## P42/mnm TaO2(110) on a P4mm PbTiO3(100) substrate
r²SCAN+rVV10 results
remark: this method failed a lab check: work of separation
work of separation (WoS): 1.94 J/m^2

## FeGa2Si (P63/mmc)
HSE06 results
remark: without LO-TO splitting
highest-frequency Γ mode without LO–TO splitting: 378 cm^-1